Q: What does r2SCAN+D3(BJ)-ATM give for monoclinic Na2LiNb3O6 (space group #8) (remark: doubtful: it includes the strain energy of another functional's geometry)?
A: The E_f is -2.51 eV per atom.

Q: What does r2SCAN give for amorphous Zr50Cu50 (remark: a learned potential made the glass; this method failed its lab check)?
A: The total thermal conductivity k (100 K) is 1.96 W m-1 K-1, the total thermal conductivity k (150 K) is 2.74 W m-1 K-1, the total thermal conductivity k (200 K) is 3.48 W m-1 K-1, the total thermal conductivity k (250 K) is 4.21 W m-1 K-1, the total thermal conductivity k (400 K) is 6.38 W m-1 K-1 and the total thermal conductivity k (500 K) is 7.86 W m-1 K-1.

Q: What does r2SCAN, quasi-harmonic to first order give for WC-type MoN (space group P-6m2)?
A: The r²SCAN orientation-averaged coefficient of linear thermal expansion at room temperature is 7.5 ppm/K, the linear thermal expansivity α averaged from 300 K to 1000 K using the r2SCAN meta-GGA is 8.74 ppm/K, the Grüneisen γ (300 K, r²SCAN) is 2.39 and the (∂P/∂T)_V at room temperature (r2SCAN) is 8.07 MPa/K.

Q: What does r2SCAN give for La5Zn2In5 (space group C2/m)?
A: The Vzz(Zn) is 3.75 ×10²¹ V/m², the asymmetry parameter of the electric field gradient at Zn is 0.44, the Zn quadrupolar coupling magnitude is 11.1 MHz and the highest zero-field quadrupole resonance frequency of the Zn nuclei is 3.20 MHz.

Task: estimate the r2SCAN result for Sc2Ir2O7 (space group Fd-3m).
Answer: average volume per atom 10.9 Å³/atom

Q: What does r2SCAN give for triclinic AgPtF6 (space group #2) (remark: without LO-TO splitting)?
A: The top zone-centre optical mode is 579 cm⁻¹.

Task: estimate the r2SCAN result for monoclinic Ba4AgBi (space group #15).
Answer: magnetization M 0.17 μB/atom

Task: estimate the r2SCAN result for hexagonal U5Ge4 (space group #193).
Answer: maximum on-site magnetic moment 2.69 μB, net magnetization 0.83 T, magnitude of the spin polarisation of the Fermi-level density of states 76 % and energy gain of the FM state over the most stable alternative spin configuration 19 meV per magnetic atom

Task: estimate the r2SCAN+U result for orthorhombic BaTm2NiO5 (space group #71).
Answer: maximum atomic-sphere spin moment excluding 4f moments 1.60 μB

Q: What does r2SCAN+rVV10 give for a cubic Cu(111)/tetragonal Cu2CdSiTe4(001) stack (remark: this method failed a lab check: work of separation)?
A: The work of interfacial separation is 1.14 J/m².

Q: What does HSEsol+SOC give for rhombohedral BaLaTe2 (space group #166) (+1% biaxial strain in the (0001) plane)?
A: The average volume per atom is 36.9 Å³/atom.

Q: What does a learned potential, on slabs that it relaxed and DFT didn't give for orthorhombic Sc5Sb3 (space group #62)?
A: The Wulff-averaged surface energy from slabs optimized by a machine learning interatomic potential without DFT relaxation is 1.258 J/m², the relative area of the predominant {hkl} family on the equilibrium crystal shape (ECS), from MLIP-optimized slabs without DFT reoptimization is 22 %, the flatness of the Wulff polyhedron based on surface slabs relaxed only with a machine-learned force field is 1.03, the equilibrium crystal shape (ECS) elongation from MLFF-relaxed slabs without DFT relaxation is 1.02 and the equilibrium morphology sphericity (slabs optimised by ML potential, not by DFT) is 0.97.

Q: What does r2SCAN give for hexagonal TaCoGa (space group #187)?
A: The mean imaginary dielectric constant ε₂ due to interband transitions at wavelengths of 800 to 2500 nm is 18.

Q: What does r2SCAN+rVV10 shifted to the HSE06 gap give for monoclinic AgAl2Te3I (space group #8)?
A: The theoretical absorption onset relative to the band gap is 0.41 eV, the direct optical absorption onset E_onset at 10 μm⁻¹ is 3.44 eV, the direct optical absorption coefficient α at λ = 589 nm is 0.18 per μm and the photovoltaic efficiency limit of a 0.5 μm film from direct optical transitions is 12.5 %.

Task: estimate the r2SCAN+rVV10 result for monoclinic K3LaAc2Te6 (space group #12).
Answer: energy above the convex hull 2 meV/atom, cohesive energy (E_coh) 4.23 eV per atom, calculated density 5.11 g/cm^3 and formation energy per atom including spin-orbit coupling -1.746 eV per atom

Q: What does SG4 give for Fr2ZnCdAs2 (space group P-6m2) (+0.5% biaxial strain in the (0001) plane)?
A: The elastic strain energy is 0.399 meV/atom and the avg. in-plane stress (+ = tension) is 0.486 GPa.